DFT results

| Compound | Symmetry | Functional | Result |
|---|---|---|---|
| rhombohedral Pa₂O₂Se₂S | R3̄m | r2SCAN+rVV10 | energy above the convex hull 9 meV/atom; cohesive energy per atom 6.52 eV atom⁻¹; density 8.21 g cm⁻³; formation energy per atom including spin-orbit coupling -2.560 eV atom⁻¹ |
| orthorhombic BaNb₂Xe₅F₂₂ | Fmmm | r2SCAN meta-GGA | energy above the convex hull 0.0 meV/atom; cohesive energy per atom 3.24 eV atom⁻¹; density 3.99 g cm⁻³; formation energy per atom including spin-orbit coupling -2.110 eV atom⁻¹ |
| NaPuMoO4(SeO4) | I-4 | r2SCAN meta-GGA | energy above the convex hull 55 meV/atom; cohesive energy per atom 5.00 eV atom⁻¹; density 6.02 g cm⁻³; formation energy per atom including spin-orbit coupling -2.048 eV atom⁻¹ |
| monoclinic Gd₂NF₃ | C2/m | r2SCAN meta-GGA | energy above the convex hull 0.0 meV/atom; cohesive energy per atom 6.12 eV atom⁻¹; density 7.39 g cm⁻³ |
| orthorhombic BiCr₂TaO₈ | Cmmm | r2SCAN+U | energy above the convex hull 116 meV/atom; density 7.61 g cm⁻³; formation energy per atom including spin-orbit coupling -2.145 eV atom⁻¹ |
| RbTlCl3 | R-3 | r2SCAN+rVV10 | energy above the convex hull 29 meV/atom; cohesive energy per atom 2.99 eV atom⁻¹; density 4.10 g cm⁻³; formation energy per atom including spin-orbit coupling -1.544 eV atom⁻¹ |
| trigonal BaAlNpO₆ | P312 | r2SCAN meta-GGA | energy above the convex hull 142 meV/atom; cohesive energy per atom 5.97 eV atom⁻¹; density 5.97 g cm⁻³; formation energy per atom including spin-orbit coupling -3.016 eV atom⁻¹ |
| cubic Cs₂PdCdH₆ | Fm3̄m | r2SCAN meta-GGA | energy above the convex hull 79 meV/atom; cohesive energy per atom 2.24 eV atom⁻¹; density 4.45 g cm⁻³ |